compound  symmetry  method  result
Zr2ZnC  R-3m, rhombohedral  r²SCAN  states at the Fermi level 0.32 per eV per atom
SrAuIn2Ge  I4mm, tetragonal  rev-vdW-DF2  density of states within about 0.2 eV of the Fermi level 0.269 states/eV per atom